r²SCAN+rVV10 run on MnTiTe4 (space group C2/m) finished: E_hull = 26 meV per atom, E_coh = 3.66 eV per atom, electronic density of states at the Fermi level N(EF) = 0.40 per eV per atom, bare electronic specific heat coefficient γ = 5.64 mJ/(mol K²), crystallographic density Dx = 6.28 g/cc, formation energy per atom including spin-orbit coupling = -0.596 eV per atom
r²SCAN run on Ba4Cu3Ag (space group Pmm2) finished: E_hull = 56 meV per atom, E_coh = 2.88 eV per atom, electronic density of states at the Fermi level N(EF) = 0.74 per eV per atom, bare electronic specific heat coefficient γ = 14.00 mJ/(mol K²), crystallographic density Dx = 5.07 g/cc